We ran r²SCAN on Ba2InGe2 (space group C2/m, #12) and found that its plasma frequency is 1.94 eV, its rms Fermi velocity is 2.99 ×10⁵ m/s, its resistivity times mean free path is 42.5 ×10⁻¹⁶ Ω m², its lowest plasma frequency is 1.84 eV, its highest plasma frequency is 2.00 eV and its resistivity times mean free path along best axis is 39.4 ×10⁻¹⁶ Ω m².
We ran r²SCAN+rVV10 on SnTe (space group Pm-3m) and found that its plasma frequency is 6.80 eV, its rms Fermi velocity is 8.42 ×10⁵ m/s and its resistivity times mean free path is 9.85 ×10⁻¹⁶ Ω m².